Simulation summary

Compound  Symmetry  Case  Theory  Remark  Result
Al5Ga3N4As4  R3m  -  r²SCAN  -  DOS within ~0.4 eV of E_F 0.074 states/eV per atom
tetragonal Ag4Zn3Ga  P4/mmm  -  r²SCAN  -  450 nm reflectance 73 %; 550 nm reflectance 73 %; 633 nm reflectance 78 %; 650 nm reflectance 79 %
orthorhombic YMn2PN  Cmcm  point defect Lu_Y, 1 out of 6  PBEsol+DMFT  -  maximum dynamically screened moment of a d shell in the paramagnetic state 0.859 μ_B; maximum instantaneous local moment of a d shell 2.143 μ_B
Hf33.33O66.67 glass  -  point defect Re_Hf, ⟨…⟩ over sites  r²SCAN  the same calculation in HSE06 failed its lab check; a learned potential made the glass  ε(2+/3+) − E_v 0.82 eV; ε(1+/2+) − E_v 1.29 eV; ε(0/1+) − E_v 2.21 eV; ε(1-/0) − E_v 2.99 eV
Ti3V3Pt2  Pmm2  -  r²SCAN  -  bulk modulus 186 GPa
FeTc3O12  R3c  -  r²SCAN  -  average volume of iron atoms by Bader partitioning 7.4 Å^3; average volume of technetium atoms by Bader partitioning 11.3 Å^3; average volume of oxygen atoms by Bader partitioning 17.9 Å^3
Hf0.51La0.49O1.481N0.183 glass  -  -  r2SCAN+rVV10  a learned potential made the glass  mass per unit volume 7.769 g/cm3; modulus of elasticity 103.436 GPa; mean cation coordination number 6.336; average distance between bonded atoms 2.314 angstrom; formation energy E_f -3.504 eV atom⁻¹
orthorhombic ZrPt6Zn5  Cmmm  (010) face, t_film = 12.0 Å  HISS  doubtful: it includes the strain energy of another functional's geometry  surface formation energy 1.8 J/m²